r2SCAN meta-GGA predicts that ZnAu6Ba (R-3m) has an energy above the convex hull of 72 meV atom⁻¹, an E_coh per atom of 3.36 eV/atom, a density of states at the Fermi level of 0.27 per eV per atom, an unenhanced Sommerfeld coefficient γ of 5.04 mJ/(mol K²), a ρ of 12.78 g/cm^3 and a DFT+SOC formation energy of -0.348 eV/atom.
r2SCAN meta-GGA gives AlPt3Sr3 (Cmcm) an energy above the convex hull of 29 meV atom⁻¹, an E_coh per atom of 4.64 eV/atom, a density of states at the Fermi level of 0.43 per eV per atom, an unenhanced Sommerfeld coefficient γ of 7.14 mJ/(mol K²), a ρ of 8.37 g/cm^3 and a DFT+SOC formation energy of -0.888 eV/atom.
r2SCAN meta-GGA predicts that ScHfAl (I4mm) has an energy above the convex hull of 73 meV atom⁻¹, an E_coh per atom of 4.95 eV/atom, a density of states at the Fermi level of 0.69 per eV per atom, an unenhanced Sommerfeld coefficient γ of 4.89 mJ/(mol K²), a ρ of 6.78 g/cm^3 and a DFT+SOC formation energy of -0.290 eV/atom.
r2SCAN meta-GGA predicts that dinickel boride (Ni2B) (I4/mcm) has an energy above the convex hull of 0.0 meV atom⁻¹, an E_coh per atom of 5.45 eV/atom, a density of states at the Fermi level of 0.57 per eV per atom, an unenhanced Sommerfeld coefficient γ of 4.05 mJ/(mol K²) and a ρ of 8.32 g/cm^3. Experimentally, Ni2B (I4/mcm) has a density of 8.03 g/cm³ (X-ray).
r2SCAN meta-GGA predicts that ScCoCuGa (F-43m) has an energy above the convex hull of 72 meV atom⁻¹, an E_coh per atom of 4.22 eV/atom, a density of states at the Fermi level of 0.42 per eV per atom, an unenhanced Sommerfeld coefficient γ of 4.00 mJ/(mol K²) and a ρ of 6.92 g/cm^3.
r2SCAN meta-GGA gives ordered Hf0.5Ti0.5Ga (P4/mmm) an energy above the convex hull of 89 meV atom⁻¹, an E_coh per atom of 4.66 eV/atom, a density of states at the Fermi level of 0.55 per eV per atom, an unenhanced Sommerfeld coefficient γ of 2.56 mJ/(mol K²), a ρ of 9.03 g/cm^3 and a DFT+SOC formation energy of -0.476 eV/atom.
r2SCAN meta-GGA predicts that hexagonal Nb5Ge3 has an energy above the convex hull of 78 meV atom⁻¹, an E_coh per atom of 5.95 eV/atom, a density of states at the Fermi level of 0.54 per eV per atom, an unenhanced Sommerfeld coefficient γ of 10.16 mJ/(mol K²) and a ρ of 8.37 g/cm^3. In the lab, Nb5Ge3 (W5Si3 type, I4/mcm) shows a density of 8.55 g/cm³ (X-ray density).
r²SCAN+rVV10 gives ScTe2 (C2/m) an energy above the convex hull of 80 meV atom⁻¹, an E_coh per atom of 4.20 eV/atom, a density of states at the Fermi level of 0.15 per eV per atom, an unenhanced Sommerfeld coefficient γ of 1.02 mJ/(mol K²), a ρ of 6.28 g/cm^3 and a DFT+SOC formation energy of -1.117 eV/atom.
r2SCAN meta-GGA gives AgAu3 (I4/mmm) an energy above the convex hull of 0.0 meV atom⁻¹, an E_coh per atom of 3.34 eV/atom, a density of states at the Fermi level of 0.26 per eV per atom, an unenhanced Sommerfeld coefficient γ of 2.44 mJ/(mol K²), a ρ of 16.62 g/cm^3 and a DFT+SOC formation energy of -0.054 eV/atom.
r2SCAN meta-GGA gives AuBa4 (Cm) an energy above the convex hull of 25 meV atom⁻¹, an E_coh per atom of 2.64 eV/atom, a density of states at the Fermi level of 0.77 per eV per atom, an unenhanced Sommerfeld coefficient γ of 9.10 mJ/(mol K²), a ρ of 4.89 g/cm^3 and a DFT+SOC formation energy of -0.325 eV/atom.
r2SCAN meta-GGA gives SrCaRh2Zn (Imm2) an energy above the convex hull of 30 meV atom⁻¹, an E_coh per atom of 3.67 eV/atom, a density of states at the Fermi level of 0.39 per eV per atom, an unenhanced Sommerfeld coefficient γ of 4.65 mJ/(mol K²) and a ρ of 6.24 g/cm^3.
r²SCAN+rVV10 gives PtLa6Te5 (C2/m) an energy above the convex hull of 0.0 meV atom⁻¹, an E_coh per atom of 5.41 eV/atom, a density of states at the Fermi level of 0.47 per eV per atom, an unenhanced Sommerfeld coefficient γ of 13.3 mJ/(mol K²), a ρ of 6.98 g/cm^3 and a DFT+SOC formation energy of -1.738 eV/atom.
r2SCAN meta-GGA gives RuMoVNb (P4mm) an energy above the convex hull of 51 meV atom⁻¹, an E_coh per atom of 6.00 eV/atom, a density of states at the Fermi level of 0.40 per eV per atom, an unenhanced Sommerfeld coefficient γ of 3.76 mJ/(mol K²) and a ρ of 9.40 g/cm^3.
r2SCAN meta-GGA gives Hf3CBi (Cmcm) an energy above the convex hull of 0.0 meV atom⁻¹, an E_coh per atom of 6.38 eV/atom, a density of states at the Fermi level of 0.41 per eV per atom, an unenhanced Sommerfeld coefficient γ of 4.75 mJ/(mol K²), a ρ of 13.35 g/cm^3 and a DFT+SOC formation energy of -0.572 eV/atom.
r2SCAN meta-GGA predicts that GaCu4P10 (R3m) has an energy above the convex hull of 64 meV atom⁻¹, an E_coh per atom of 3.63 eV/atom, a density of states at the Fermi level of 0.29 per eV per atom, an unenhanced Sommerfeld coefficient γ of 10.3 mJ/(mol K²) and a ρ of 4.16 g/cm^3.
r2SCAN meta-GGA predicts that Sn2Ni4Ca3 (C2/m) has an energy above the convex hull of 73 meV atom⁻¹, an E_coh per atom of 3.84 eV/atom, a density of states at the Fermi level of 0.57 per eV per atom, an unenhanced Sommerfeld coefficient γ of 12.15 mJ/(mol K²), a ρ of 5.39 g/cm^3 and a DFT+SOC formation energy of -0.350 eV/atom.